{"compound": "cadmium mercury zinc sulfide CdHg2Zn3S6", "space_group": "P3m1", "method": "r2SCAN meta-GGA", "unit-cell volume [Å³]": 270.5, "number of atoms in the cell": 12}